Simulation summary

## Cd5SeS4 (R3m), 300 K
r2SCAN+rVV10 results
lattice thermal conductivity along the a axis within a single 100 nm grain: 3.8 W/m-K
grain-interior phonon thermal conductivity parallel to b at 100 nm grain size: 3.8 W/m-K
c-axis κ_ph within one 100 nm crystallite: 2.4 W/m-K

## CrPSeS3 (C2/m), 300 K
r2SCAN+rVV10 results
lattice thermal conductivity along the a axis within a single 100 nm grain: 7.0 W/m-K
grain-interior phonon thermal conductivity parallel to b at 100 nm grain size: 5.5 W/m-K
c-axis κ_ph within one 100 nm crystallite: 0.82 W/m-K

## SrMg2S3 (P-3m1), 300 K
r2SCAN results
lattice thermal conductivity along the a axis within a single 100 nm grain: 3.4 W/m-K
grain-interior phonon thermal conductivity parallel to b at 100 nm grain size: 3.4 W/m-K
c-axis κ_ph within one 100 nm crystallite: 2.1 W/m-K

## Ca4SnS5 (I4), 600 K
r2SCAN results
lattice thermal conductivity along the a axis within a single 100 nm grain: 1.8 W/m-K
grain-interior phonon thermal conductivity parallel to b at 100 nm grain size: 1.8 W/m-K
c-axis κ_ph within one 100 nm crystallite: 2.2 W/m-K